Calculated properties

- ordered K0.5Rb0.5SeO4F [P1, No. 1]: PET-MAD-S 1.6 (machine-learned potential) cell volume V 225.7 Å³, number of atoms in the cell 14
- thortveitite-type indium pyrosilicate: TPSS cell volume V 270.0 Å³, number of atoms in the cell 22
- Ba2O6RhV [Fm-3m, No. 225]: WC cell volume V (Z = 4) 491.7 Å³
- wurtzite InN [P63mc]: GGA-PBEsol cell volume V (Z = 2) 62.00 Å³, volume per atom 15.50 Å³
- Ge3MgPt3TaV [Cm, No. 8]: r2SCAN meta-GGA cell volume V (18 atoms) 319.0 Å³
- PtS2Se2Sn [Pm, No. 6]: PBE+D3(BJ) cell volume V (Z = 1) 127.4 Å³, volume per atom 21.24 Å³
- CaSc2O4 (calcium scandium oxide) [Fd-3m, No. 227]: r2SCAN-L cell volume V (56 atoms) 747.0 Å³
- Ag2LiSb [I4/mmm, No. 139]: GGA-PBEsol cell volume V 144.6 Å³, number of formula units Z 2
- FeNi2Pt [I-4m2, No. 119]: r2SCAN meta-GGA cell volume V 98.02 Å³, number of formula units Z 2
- ZnSiN2 (zinc silicon nitride) [P3m1, No. 156]: PET-OMat-S (machine-learned potential) cell volume V (Z = 1) 43.09 Å³, volume per atom 10.77 Å³
- AlSnV4 [P4/mmm, No. 123]: r2SCAN meta-GGA cell volume V 92.10 Å³, number of formula units Z 1, volume per atom 15.35 Å³
- Na3AsS3 (trisodium trithioarsenite) [P2_13, No. 198]: r2SCAN+rVV10 cell volume V (28 atoms) 605.9 Å³
- BeMg2SeTe3Zn [Amm2, No. 38]: GGA-PBEsol cell volume V 436.9 Å³, number of formula units Z 2
- GeO8Sn3 [P3, No. 143]: MACE-MPA-0 (machine-learned potential) cell volume V 278.6 Å³, number of formula units Z 1, volume per atom 23.22 Å³
- ZnCdPb2O4 [I4mm]: rVV10 cell volume V 868.0 Å³, number of formula units Z 6
- Tl2Ba2CuO6 (TBCCO-2201) [I4/mmm, No. 139]: vdW-DF-C09 cell volume V 344.8 Å³, number of formula units Z 2